Simulation summary

formula	space group	functional	unit-cell volume (6 atoms) [Å³]	volume per atom [Å³]
ZrTiSi	P4/nmm, No. 129	WC	103.3	17.22